Computed values

crystal & symmetry & theory & result \\
\hline
lutetium cobalt oxide (Lu₂Co₂O₇) & I4₁/a & r2SCAN+U & energy above hull 39 meV/atom; density 8.39 g/cm³ \\
zinc scandium indium telluride (ZnScInTe₃) & P2₁/m & r2SCAN+rVV10 & energy above hull 67 meV/atom; cohesive energy 3.46 eV/atom; density 5.61 g/cm³; formation energy with spin-orbit coupling -0.776 eV/atom \\
Li2CdPuCl8 & P2/m & r2SCAN+rVV10 & energy above hull 46 meV/atom; cohesive energy 3.48 eV/atom; density 3.79 g/cm³; formation energy with spin-orbit coupling -1.927 eV/atom \\
cesium aluminum oxide (Cs₃AlO₃) & P2₁/c & r2SCAN & energy above hull 0.0 meV/atom; cohesive energy 4.11 eV/atom; density 4.75 g/cm³ \\
iron indium fluoride (FeInF₆) & P3̄1c & r2SCAN+U & energy above hull 13 meV/atom; density 4.51 g/cm³ \\
C₁₁H₁₂Cl₃NO₃ & P1̄ & r2SCAN+rVV10 & energy above hull 272 meV/atom; cohesive energy 4.64 eV/atom; density 1.57 g/cm³ \\
C₁₁H₁₈O₃S₂ & P2₁ & r2SCAN+rVV10 & energy above hull 157 meV/atom; cohesive energy 4.40 eV/atom; density 1.47 g/cm³ \\
Ba₈Sb₃AsI₄ & R3̄m & r2SCAN+rVV10 & energy above hull 5 meV/atom; cohesive energy 3.88 eV/atom; density 4.80 g/cm³; formation energy with spin-orbit coupling -1.681 eV/atom \\
C₂₂H₂₄CdCl₂N₈O₂S₂ & P1̄ & r2SCAN+rVV10 & energy above hull 272 meV/atom; cohesive energy 4.70 eV/atom; density 1.83 g/cm³ \\
C₁₄H₁₆O₄S & P1̄ & r2SCAN+rVV10 & energy above hull 180 meV/atom; cohesive energy 4.82 eV/atom; density 1.51 g/cm³ \\
Ag2CdSiSe2S2 & Fmm2 & r2SCAN & energy above hull 38 meV/atom; cohesive energy 3.30 eV/atom; density 5.01 g/cm³ \\
Be₄B₆O₁₂Se & I4̄3m & r2SCAN & energy above hull 0.0 meV/atom; cohesive energy 6.47 eV/atom; density 3.30 g/cm³ \\
C₈H₁₂N₂O₆ & P2₁ & r2SCAN+rVV10 & energy above hull 194 meV/atom; cohesive energy 4.68 eV/atom; density 1.59 g/cm³ \\
Fr₅CuO₂Te & P4/mmm & r2SCAN+rVV10 & energy above hull 0.0 meV/atom; density 6.34 g/cm³; formation energy with spin-orbit coupling -1.158 eV/atom \\
Ga4CO4 & Cmc21 & r2SCAN & energy above hull 62 meV/atom; cohesive energy 4.88 eV/atom; density 4.82 g/cm³ \\
calcium manganese chloride (CaMnCl₄) & P2/m & r2SCAN+U+rVV10 & energy above hull 33 meV/atom; density 2.61 g/cm³ \\
Sn2SF2 & C2/m & r2SCAN+rVV10 & energy above hull 51 meV/atom; cohesive energy 3.98 eV/atom; density 5.07 g/cm³; formation energy with spin-orbit coupling -1.614 eV/atom \\
Tl₃UGe₂Te₆ & C2/m & r2SCAN+rVV10 & energy above hull 41 meV/atom; cohesive energy 3.42 eV/atom; density 7.53 g/cm³; formation energy with spin-orbit coupling -0.377 eV/atom \\
Sr₃O₂I₂ & C2/m & r2SCAN+rVV10 & energy above hull 48 meV/atom; cohesive energy 4.62 eV/atom; density 4.66 g/cm³; formation energy with spin-orbit coupling -2.546 eV/atom \\
bismuth neptunium chloride (BiNpCl₆) & R3̄ & r2SCAN+rVV10 & energy above hull 76 meV/atom; cohesive energy 3.72 eV/atom; density 4.66 g/cm³; formation energy with spin-orbit coupling -1.724 eV/atom \\
Sr₂(CN₂)ICl & Cm & r2SCAN & energy above hull 15 meV/atom; cohesive energy 4.93 eV/atom; density 3.56 g/cm³; formation energy with spin-orbit coupling -1.597 eV/atom \\
Sr3PdGa10O20 & C2/m & r2SCAN & energy above hull 0.0 meV/atom; cohesive energy 4.98 eV/atom; density 5.24 g/cm³ \\
CeGe₂O₆ & C2/c & r2SCAN & energy above hull 112 meV/atom; cohesive energy 5.54 eV/atom; density 4.55 g/cm³ \\
cesium neptunium tungsten oxide (Cs₂NpW₃O₁₂) & R3̄m & r2SCAN & energy above hull 39 meV/atom; cohesive energy 6.12 eV/atom; density 6.98 g/cm³; formation energy with spin-orbit coupling -2.578 eV/atom \\
Ga₂GeS & I4̄2d & r2SCAN & energy above hull 11 meV/atom; cohesive energy 3.51 eV/atom; density 4.59 g/cm³ \\
KNbI3Cl3 & R3m & r2SCAN+rVV10 & energy above hull 74 meV/atom; cohesive energy 3.23 eV/atom; density 3.33 g/cm³; formation energy with spin-orbit coupling -1.230 eV/atom \\
Li-Sr-Mg-Bi compound Li₂Sr₃Mg₂Bi₄ & P3̄m1 & r2SCAN+rVV10 & energy above hull 8 meV/atom; cohesive energy 2.97 eV/atom; density 5.79 g/cm³; formation energy with spin-orbit coupling -0.861 eV/atom \\
CaIn2Se4 & Cccm & r2SCAN+rVV10 & energy above hull 24 meV/atom; cohesive energy 3.74 eV/atom; density 5.08 g/cm³ \\
Rb₂LiPO₄ & Cmc2₁ & r2SCAN & energy above hull 0.0 meV/atom; cohesive energy 4.68 eV/atom; density 3.64 g/cm³ \\
Cs₂PaI₂Br₄ & C2/m & r2SCAN+rVV10 & energy above hull 8 meV/atom; cohesive energy 3.72 eV/atom; density 4.92 g/cm³; formation energy with spin-orbit coupling -1.798 eV/atom \\
C15H17FN2O5 & P21 & r2SCAN+rVV10 & energy above hull 368 meV/atom; cohesive energy 4.72 eV/atom; density 1.48 g/cm³ \\
Sr3CaSn4O12 & Pm & r2SCAN & energy above hull 8 meV/atom; cohesive energy 5.21 eV/atom; density 6.17 g/cm³; formation energy with spin-orbit coupling -2.473 eV/atom \\